DFT results

compound	space group	functional	result
HfZrCoSi2	#119	BEEF-vdW	cell volume (10 atoms) 167.4 Å³
VNb3	#225	vdW-DF-cx	cell volume 265.1 Å³; number of atoms in the cell 16